Cd2K2TeO6 (C2/m) / r2SCAN + spin-orbit coupling / valence-band spin splitting 0.00 meV / k-linear spin-splitting coefficient of the valence band 0.00 eV Å / conduction-band spin splitting Δ_c 0.00 meV / CB spin-splitting coefficient α 0.00 eV Å
Zn7S2O18H10 (P-1) / r2SCAN + spin-orbit coupling / valence-band spin splitting 0.00 meV / k-linear spin-splitting coefficient of the valence band 0.00 eV Å / conduction-band spin splitting Δ_c 0.00 meV / CB spin-splitting coefficient α 0.00 eV Å